Simulation summary

According to r²SCAN+D3(BJ)-ATM, Si₅C₃ in #160 has a volume of the unit cell (hexagonal axes) of 295.0 Å³ and a number of atoms in the cell of 24.
At the DFT (r2SCAN) level, GaBAs2 in P-4m2 shows a volume of the unit cell (4 atoms) of 71.88 Å³.